Q: What does r²SCAN with HSE06 band edges give for Ta on Hf's site in orthorhombic-I HfO2 (Pbca)?
A: The trap level E_t − E_v (+/0) is 4.66 eV, the trap depth E_c − E_t (+/0) is 1.31 eV and the trap level E_t − E_v (0/-) is 5.05 eV.